Simulation summary

r2SCAN run on B₆Fe₂₁Ti₂ in No. 225 finished: plasma frequency = 2.91 eV, rms Fermi velocity = 2.29 ×10⁵ m/s, resistivity times mean free path = 18.7 ×10⁻¹⁶ Ω m², spin polarisation of current = 78 %
r2SCAN run on TiTaSn in I4/mmm finished: states at the Fermi level per eV per atom of its element (Ti 3d) = 0.88, states at the Fermi level per eV per atom of its element (Ta 5d) = 0.44, states at the Fermi level per eV per atom of its element (Sn 5s) = 0.005, states at the Fermi level per eV per atom of its element (Sn 5p) = 0.14
r2SCAN run on Cs₃La₂S₆Sc in No. 8 finished: mean electronic relative permittivity = 4.685, long-wavelength refractive index (mean over directions) = 2.165
r2SCAN+rVV10 run on BrClEu in No. 62 finished: calculated band gap = 1.15 eV
r2SCAN run on Ba₂Ga₃SiZn₄ in No. 115 finished: mean Bader basin volume (Ba) = 25.8 Å³, mean Bader basin volume (Zn) = 18.8 Å³, mean Bader basin volume (Ga) = 22.0 Å³, mean Bader basin volume (Si) = 23.3 Å³
r2SCAN run on TaTi₂Zr in No. 123 finished: net magnetic moment = 0.00 μB/atom
r2SCAN with HSE06 band edges run on As₄Cu₂Mg₂Sr₃ in No. 164, Li at the Mg position, in the growth that favours it most finished: formation energy with Fermi level in mid gap = -0.56 eV
MACE-MPA-0 (machine-learned potential) run on CdLi₂MgSb₂ in No. 115 finished: volume = 24.6 Å³/atom
HISS run on Ca₂O₄Sn in No. 55, vanadium at the Sn position, 1 in 4 finished: calculated widest gap near the Fermi level = 4.821 eV, calculated gap between filled and empty levels = 4.821 eV, net spin moment of the cell = 1 μB, largest spin moment on one atom = 0.859 μB; vs observed: undoped Ca2O4Sn (Pbam): band gap = 5.05 eV
r2SCAN+rVV10 with HSE06 band edges run on AlGa₂Sb₃ in No. 119, Sb vacancy, site 2c at 0 0.5 0.25 (remark: further charges may be stable) finished: emission width at 300 K (hole capture at charge -3) = 0.30 eV
r2SCAN run on C₄Hf₃Nb in No. 166 finished: shear modulus = 206 GPa, Young's modulus = 489 GPa
r2SCAN run on CaGe₄O₉ in No. 5, +1% biaxial strain in the (010) plane (remark: doubtful) finished: hole mass (harmonic mean over directions) = 7.005 m_e
r2SCAN+U run on NiO₆V₂ in No. 12, at 600 K finished: cubic forces at classical thermal displacements percent of harmonic = 21, four phonon percent of heat carrying phonons scattering = 15, tunnelling percent of conductivity = 23
r2SCAN+rVV10 run on LiH(100) on top of NdS₂(100) finished: work of separation = 0.298 J/m², shortest distance across = 2.84 Å, interface dipole = -0.354 eV
r2SCAN+rVV10 run on NiTa₂Te₆ in No. 12 finished: plasma frequency = 1.80 eV, rms Fermi velocity = 3.41 ×10⁵ m/s, resistivity times mean free path = 55.9 ×10⁻¹⁶ Ω m², lowest plasma frequency = 0.57 eV, highest plasma frequency = 2.76 eV, resistivity times mean free path along best axis = 25.7 ×10⁻¹⁶ Ω m²
HSE06 run on Br₇CuHg₃ in No. 148 finished: calculated least direct gap = 1.93 eV, calculated band gap with spin-orbit coupling = 1.77 eV
r2SCAN+U run on Cu₂F₉Fe in No. 164 finished: mean electron effective mass = 2.00 m_e
r2SCAN+rVV10 run on TiSe3 in P21/m, (10-1) surface, ending in Se over 2 Se, from the bulk band edges finished: surface electron affinity = 4.70 eV
HSE06 run on Ti4AgIn3 in Fmmm finished: density of states within about 0.4 eV of the Fermi level = 0.698 states/eV per atom
HSE06 run on HfZrO4 in Cmmm, N on O's site, site 4g at 0.3 0 0 finished: zero phonon line (electron capture at charge 0) = 3.49 eV, relaxation energy (electron capture at charge 0) = 1.32 eV, mean phonon energy (electron capture at charge 0) = 54 meV, lower bound on the Huang Rhys factor (electron capture at charge 0) = 24.5, classical barrier to nonradiative capture (electron capture at charge 0) = 0.88 eV, emission peak if radiative (electron capture at charge 0) = 2.16 eV
r2SCAN+rVV10 run on Ba7LaRh3 in R3m finished: mean Bader charge (Ba) = 0.70 e, mean Bader charge (La) = 0.83 e, mean Bader charge (Rh) = -1.80 e
r2SCAN run on YNiRu2C in P4/mmm finished: absorption of a small sphere in water (400 to 700 nm) = 11 μm²/μm³, absorption of a small sphere in water (700 to 1350 nm) = 4.2 μm²/μm³
r2SCAN run on elpasolite-type AlF₆NaRb₂ finished: isochoric specific heat at 298 K = 0.637 J/(g K)
r2SCAN+rVV10 run on Cl₂GePm₂ in No. 166 finished: volume = 28.2 Å³/atom